Computed values

BaNbS3 [#221] / r2SCAN / permittivity at 633 nm (ε1) 8.0 / permittivity at 633 nm (ε2) 2.5
SrSbO2Cl(010) slab [#11], 4.2-Å-thick slab / r2SCAN+rVV10 / surface energy 0.52 J/m2
VFeCoRu [Pmmm] / r2SCAN / field gradient Vzz (V) -0.96 ×10²¹ V/m² / field gradient's asymmetry (V) 0.98 / quadrupole coupling size (V) 1.21 MHz / highest NQR line (V) 0.232 MHz / field gradient Vzz (Fe) -1.15 ×10²¹ V/m² / field gradient's asymmetry (Fe) 0.21
Ag2InAlTe4 [I-4], holes / HSE06 + spin-orbit coupling / Seebeck coefficient at 900 K (doping 1e+18 per cm³) 630 μV/K / Seebeck coefficient at 900 K (doping 1e+19 per cm³) 433 μV/K / Seebeck coefficient at 900 K (doping 1e+20 per cm³) 244 μV/K / Seebeck coefficient at 900 K (doping 1e+21 per cm³) 94 μV/K
Sr4CaCl10 [#71] / r2SCAN+rVV10 / shear modulus 15 GPa / Young's modulus 40 GPa
CsLi2SeCl [I4mm] / HSE06 / formation energy -1.61 eV/atom
Nd3Ga [#221] / r2SCAN / volume 28.5 Å³/atom
chromium tetraphosphide [#15] / r2SCAN (remark: in its own antiferromagnetic order) / magnetic moment 0.00 μB/atom
Cs2InAmI6 [Fm-3m] / r2SCAN+rVV10 / volume 48.1 Å³/atom
Sc2GaF9 [#164] / PBEsol (remark: doubtful) / hole mass (harmonic mean over directions) 3.155 m_e
Zr2MoO4(PO4)2 [Pbcn] / r2SCAN / quadrupole coupling size (Mo) 0.752 MHz / highest NQR line (Mo) 0.218 MHz / field gradient Vzz (P) 0.40 ×10²¹ V/m² / field gradient's asymmetry (P) 0.91
AgIn5Te8(103) slab [#111], terminated by 2 Te, with In beneath, from the bulk band edges / r2SCAN+rVV10 / surface electron affinity 4.69 eV
Cu2In2O5 [P2/c] / r2SCAN / energy above hull 25 meV/atom / cohesive energy 4.32 eV/atom / density 6.76 g/cm³
amorphous In72Mg28 oxide / r2SCAN+rVV10 (remark: a learned potential made the glass) / harmonic heat capacity (500 K) 0.481 J/(g K) / harmonic heat capacity (600 K) 0.495 J/(g K)
WMo2VSe8 [Pmm2], neutral Mo interstitial, 24-atom cell, from the pure elements / optB88-vdW (remark: doubtful: the cells may differ in a second way, such as a distortion that only some of them made, so their differences needn't come from the stated change) / formation energy 1.79 eV
ZnCdO2 [#115] / HSE06 (remark: doubtful: it includes the strain energy of another functional's geometry) / energy of mixing from ZnO and CdO in the F-43m structure 25.69 meV/atom
HfRuSi2 [Immm] / r2SCAN / electrons per atom (filled shells, Hf 5d) 3.2 / band centre from the Fermi level (filled shells, Hf 5d) -3.01 eV / electrons per atom (filled shells, Ru 4d) 7.5 / band centre from the Fermi level (filled shells, Ru 4d) -3.11 eV / electrons per atom (filled shells, Si 3p) 2.7 / band centre from the Fermi level (filled shells, Si 3p) -4.07 eV
CuTaO3 [#167] / PBEsol / formation energy -2.06 eV/atom
cubic RbCdF3 [Pm-3m] / HSE06 / calculated band gap 5.23 eV
La2MoO6 [Ccce], (131) surface / r2SCAN / surface ionization energy 6.33 eV
AgZnInTe3 [#8] / HSE06 + spin-orbit coupling / undoped Seebeck coefficient (600 K) -430 μV/K / undoped Seebeck coefficient (900 K) -294 μV/K
MgBe2Te3 [#9], H in an interstitial position (H_{i}) / HSE06 / transition level above valence band (+1/-1) 0.94 eV / transition level below conduction band (+1/-1) 1.82 eV
Cd4GeSe6 [#9] / r2SCAN+rVV10 / mean Bader charge (Cd) 0.84 e / mean Bader charge (Ge) 1.05 e / mean Bader charge (Se) -0.73 e
ScCuIn2 [#63] / r2SCAN / electrons per atom (filled shells, In 5p) 2.5 / band centre from the Fermi level (filled shells, In 5p) -3.30 eV